r2SCAN+rVV10 predicts that hexagonal ordered Ga0.5Al0.5Se (No. 187) has a unit cell volume of 198.1 Å³ and a number of atoms in the cell of 8. PET-OMAD-S (machine-learned potential) predicts that monoclinic Al2BIn3N6 (No. 8) has a cell volume (Z = 2) of 288.6 Å³ and a volume per atom of 12.03 Å³. r²SCAN gives orthorhombic EuYRh6B4 (europium yttrium rhodium boride) (No. 47) a cell volume V (12 atoms) of 158.3 Å³. r2SCAN+D3(BJ) gives uzonite (As4S5) a cell volume (18 atoms) of 454.4 Å³.